{"compound": "melt-quenched amorphous Si0.84Mg0.1P0.06O1.93", "method": "r2SCAN+rVV10", "remark": "a learned potential made the glass", "vibrational entropy at 300 K [k_B per atom]": 1.71, "zero-point energy [meV/atom]": 103}
{"compound": "melt-quenched amorphous S9Sb14Se64Te13", "method": "r2SCAN+rVV10", "remark": "a learned potential made the glass", "vibrational entropy at 300 K [k_B per atom]": 5.41, "zero-point energy [meV/atom]": 23.4}
{"compound": "melt-quenched amorphous Al0.6Ti0.4O1.7", "method": "r2SCAN+rVV10", "remark": "a learned potential made the glass", "vibrational entropy at 300 K [k_B per atom]": 1.74, "zero-point energy [meV/atom]": 84.4}
{"compound": "melt-quenched amorphous Hf0.76Ta0.17Zr0.07O2.085", "method": "r2SCAN+rVV10", "remark": "a learned potential made the glass", "vibrational entropy at 300 K [k_B per atom]": 2.42, "zero-point energy [meV/atom]": 68.7}
{"compound": "melt-quenched amorphous Hf0.6Al0.16Zr0.16Si0.08O1.92", "method": "r2SCAN+rVV10", "remark": "a learned potential made the glass", "vibrational entropy at 300 K [k_B per atom]": 2.21, "zero-point energy [meV/atom]": 74.0}
{"compound": "melt-quenched amorphous Sn0.29Zn0.29In0.28Ge0.14O1.57", "method": "r2SCAN+rVV10", "remark": "a learned potential made the glass", "vibrational entropy at 300 K [k_B per atom]": 2.57, "zero-point energy [meV/atom]": 65.3}
{"compound": "amorphous Hf83Ta17 oxide", "method": "r2SCAN+rVV10", "remark": "a learned potential made the glass", "vibrational entropy at 300 K [k_B per atom]": 2.44, "zero-point energy [meV/atom]": 68.5}
{"compound": "melt-quenched amorphous C0.54H0.37Si0.09 (ρ = 2.378 g/cm³)", "method": "r2SCAN+rVV10", "remark": "a learned potential made the glass; the glass is under strong stress", "vibrational entropy at 300 K [k_B per atom]": 0.645, "zero-point energy [meV/atom]": 212}
{"compound": "melt-quenched amorphous Zn0.65W0.2Ga0.15O1.475", "method": "r2SCAN+rVV10", "remark": "a learned potential made the glass", "vibrational entropy at 300 K [k_B per atom]": 2.75, "zero-point energy [meV/atom]": 65.0}
{"compound": "melt-quenched amorphous Sn0.49In0.35Ge0.16O1.825", "method": "r2SCAN+rVV10", "remark": "a learned potential made the glass", "vibrational entropy at 300 K [k_B per atom]": 2.42, "zero-point energy [meV/atom]": 68.1}
{"compound": "melt-quenched amorphous Ga8Ge25Te67", "method": "r2SCAN+rVV10", "remark": "a learned potential made the glass", "vibrational entropy at 300 K [k_B per atom]": 5.60, "zero-point energy [meV/atom]": 20.5}
{"compound": "melt-quenched amorphous Si0.82Mg0.18O1.82", "method": "r2SCAN+rVV10", "remark": "a learned potential made the glass", "vibrational entropy at 300 K [k_B per atom]": 1.73, "zero-point energy [meV/atom]": 101}
{"compound": "melt-quenched amorphous Al0.52Hf0.24Zr0.16Ti0.08O1.74", "method": "r2SCAN+rVV10", "remark": "a learned potential made the glass", "vibrational entropy at 300 K [k_B per atom]": 1.96, "zero-point energy [meV/atom]": 79.6}
{"compound": "melt-quenched amorphous Si0.58H0.42 (ρ = 1.776 g/cm³)", "method": "r2SCAN+rVV10", "remark": "a learned potential made the glass", "vibrational entropy at 300 K [k_B per atom]": 1.83, "zero-point energy [meV/atom]": 121}
{"compound": "a-Co18Fe69Y13", "method": "r2SCAN", "remark": "a learned potential made the glass", "vibrational entropy at 300 K [k_B per atom]": 3.80, "zero-point energy [meV/atom]": 33.8}
{"compound": "amorphous Nb2O5", "method": "r2SCAN+rVV10", "remark": "a learned potential made the glass; the cells have voids", "vibrational entropy at 300 K [k_B per atom]": 2.39, "zero-point energy [meV/atom]": 71.3}
{"compound": "melt-quenched amorphous Si0.64Zr0.17Ca0.1Al0.09OxNy (N/(N+O) = 0.28)", "method": "r2SCAN+rVV10", "remark": "a learned potential made the glass", "vibrational entropy at 300 K [k_B per atom]": 1.76, "zero-point energy [meV/atom]": 95.0}
{"compound": "melt-quenched amorphous N28P5W67", "method": "r2SCAN", "remark": "a learned potential made the glass", "vibrational entropy at 300 K [k_B per atom]": 3.45, "zero-point energy [meV/atom]": 48.4}
{"compound": "amorphous Ta57Hf29Al14 oxide", "method": "r2SCAN+rVV10", "remark": "a learned potential made the glass", "vibrational entropy at 300 K [k_B per atom]": 2.37, "zero-point energy [meV/atom]": 73.0}
{"compound": "amorphous Ge28Sb7Si6Te59", "method": "r2SCAN+rVV10", "remark": "a learned potential made the glass", "vibrational entropy at 300 K [k_B per atom]": 5.52, "zero-point energy [meV/atom]": 21.8}
{"compound": "melt-quenched amorphous Al0.63Hf0.15Zr0.15Y0.07OxNy (N/(N+O) = 0.4)", "method": "r2SCAN+rVV10", "remark": "a learned potential made the glass", "vibrational entropy at 300 K [k_B per atom]": 1.90, "zero-point energy [meV/atom]": 82.2}
{"compound": "melt-quenched amorphous Ga7Se93", "method": "r2SCAN+rVV10", "remark": "a learned potential made the glass", "vibrational entropy at 300 K [k_B per atom]": 5.29, "zero-point energy [meV/atom]": 24.6}
{"compound": "amorphous Co82Zr7B6P5", "method": "r2SCAN", "remark": "a learned potential made the glass; some cells are partly ordered", "vibrational entropy at 300 K [k_B per atom]": 3.45, "zero-point energy [meV/atom]": 39.9}
{"compound": "a-B29C9Co62", "method": "r2SCAN", "remark": "a learned potential made the glass", "vibrational entropy at 300 K [k_B per atom]": 2.54, "zero-point energy [meV/atom]": 61.1}
{"compound": "melt-quenched amorphous Zr0.5Nb0.35Ti0.15O2.175", "method": "r2SCAN+rVV10", "remark": "a learned potential made the glass", "vibrational entropy at 300 K [k_B per atom]": 2.21, "zero-point energy [meV/atom]": 70.9}
{"compound": "melt-quenched amorphous Sn0.71W0.16Zn0.13O2.03", "method": "r2SCAN+rVV10", "remark": "a learned potential made the glass", "vibrational entropy at 300 K [k_B per atom]": 2.43, "zero-point energy [meV/atom]": 69.4}
{"compound": "a-Co15Mo6Ti61W18", "method": "r2SCAN", "remark": "a learned potential made the glass; some cells are partly ordered", "vibrational entropy at 300 K [k_B per atom]": 3.97, "zero-point energy [meV/atom]": 32.4}
{"compound": "melt-quenched amorphous (CaO)0.575(Al2O3)0.277(SiO2)0.079(MgO)0.069", "method": "r2SCAN+rVV10", "remark": "a learned potential made the glass", "vibrational entropy at 300 K [k_B per atom]": 2.08, "zero-point energy [meV/atom]": 77.6}
{"compound": "melt-quenched amorphous Hf0.48Zr0.31Al0.21OxNy (N/(N+O) = 0.07)", "method": "r2SCAN+rVV10", "remark": "a learned potential made the glass", "vibrational entropy at 300 K [k_B per atom]": 2.23, "zero-point energy [meV/atom]": 72.1}
{"compound": "melt-quenched amorphous Si0.59Ca0.18P0.17Al0.06O1.875", "method": "r2SCAN+rVV10", "remark": "a learned potential made the glass", "vibrational entropy at 300 K [k_B per atom]": 1.86, "zero-point energy [meV/atom]": 98.5}
{"compound": "melt-quenched amorphous Si0.65La0.35OxNy (N/(N+O) = 0.43)", "method": "r2SCAN+rVV10", "remark": "a learned potential made the glass", "vibrational entropy at 300 K [k_B per atom]": 2.00, "zero-point energy [meV/atom]": 89.3}
{"compound": "amorphous Ge44Te32Se24", "method": "r2SCAN+rVV10", "remark": "a learned potential made the glass", "vibrational entropy at 300 K [k_B per atom]": 5.26, "zero-point energy [meV/atom]": 23.1}